compound  symmetry  system  functional  result
NbSnS3Se  Cm  sheet, 1 layer  r2SCAN+D3(BJ)  cleavage energy E<sub>cl</sub> 0.3 J/m2
B<sub>2</sub>CsO<sub>6</sub>Ta  Cm  -  r2SCAN meta-GGA  ρ<sub>calc</sub> 4.89 g/cc; formation energy ΔE<sub>cp</sub> relative to the most competing phases -19 meV atom⁻¹; energy of cohesion 6.60 eV/atom